(C6H10N2)Cl2 [P-1, #2]
functional: r²SCAN+rVV10
formation energy: -0.31 eV per atom

CaAu2In3 [Pmc21]
functional: r²SCAN
states at the Fermi level per eV per atom of its element (Ca 3d): 0.25
states at the Fermi level per eV per atom of its element (Au 5d): 0.057
states at the Fermi level per eV per atom of its element (In 5s): 0.062
states at the Fermi level per eV per atom of its element (In 5p): 0.35

strontium silver fluoride Sr5Ag2F12 [C2/m, #12]
functional: r²SCAN
mean Bader basin volume (Ag): 18.4 Å³
mean Bader basin volume (Sr): 17.2 Å³
mean Bader basin volume (F): 16.1 Å³

Pt5NiZn4 [P4/mmm]
functional: TASK
density of states within about 0.2 eV of the Fermi level: 0.458 states/eV per atom
spin polarisation near the Fermi level: -47.60 %
largest spin moment on one atom: 0.980 μB

rubidium gold iodide RbAuI6 [P-1, #2]
functional: r²SCAN with spin–orbit coupling
valence spin splitting: 0.00 meV
valence spin splitting coefficient α: 0.00 eV Å
conduction spin splitting: 0.00 meV
conduction spin splitting coefficient α: 0.00 eV Å

β-copper gallium oxide
functional: r²SCAN with spin–orbit coupling
remark: The undoped crystal's own electrons and holes change the coefficient by 10 μV/K or more up to 10²⁰ per cm³ at 600 K and up to 10²¹ at 900 K, and the second set's often at heavier doping and lower temperature too. Those values, of which some even have their sign reversed, hang on the gap, and on giving electrons and holes the same relaxation time. r2SCAN usually makes a gap too narrow. HSE06 gives these bands a gap of 1.53 eV; The holes are so heavy that they may hop rather than move in bands, which the calculation assumes
undoped conductivity over relaxation time (300 K): 0.00038 ×10¹⁸ per Ω m s
undoped conductivity over relaxation time (600 K): 0.15 ×10¹⁸ per Ω m s
undoped conductivity over relaxation time (900 K): 1.3 ×10¹⁸ per Ω m s

C11H16N2O6Zn [P1], electrons
functional: r²SCAN with spin–orbit coupling
remark: The electrons are so heavy that they may hop rather than move in bands, which the calculation assumes
Seebeck coefficient at 300 K (doping 1e+18 per cm³): -731 μV/K
Seebeck coefficient at 300 K (doping 1e+19 per cm³): -533 μV/K
Seebeck coefficient at 300 K (doping 1e+20 per cm³): -334 μV/K
Seebeck coefficient at 300 K (doping 1e+21 per cm³): -130 μV/K

gadolinium vanadate [P4/nbm, #125]
functional: r²SCAN
mean spins with what they induce (Gd): 7 μB

TiSeS4 [P2/m, #10], -1.2% (100) biaxial strain
functional: PET-OMAD-S+D3(BJ) (machine-learned potential)
volume: 18.0 Å³ per atom

Ba2CuZnSn2 intermetallic [P-6m2, #187]
functional: r²SCAN
wavelength (dip in reflectance): 500 nm
reflectance (dip in reflectance): 20 %

Fe7Al intermetallic [I4/mmm, #139]
functional: PBEsol
current weighted mean free path at 300 K: 3.3 nm
currents spin polarisation towards the majority: 7 %

Ga(OH)3 [R-3]
functional: r²SCAN
energy above hull: 0.0 meV/atom
cohesive energy: 4.06 eV/atom
density: 3.88 g/cm³
lab value: Ga(OH)3 (söhngeite): density 3.84 g/cm³

AlB4P3As2 [R3m], at 3 GPa
functional: revPBE0
calculated band gap: 1.51 eV

Zr3RhCu2 intermetallic [P4/mmm, #123]
functional: r²SCAN
magnetisation: 0.097 T
spin polarisation at Fermi level: -17 %

MnPd12Bi3 intermetallic [P4/mmm, #123]
functional: r²SCAN
calculated band gap: 0.00 eV

Mn3O(SeO3)3 [C2/m, #12]
functional: r²SCAN+U
volume: 14.0 Å³ per atom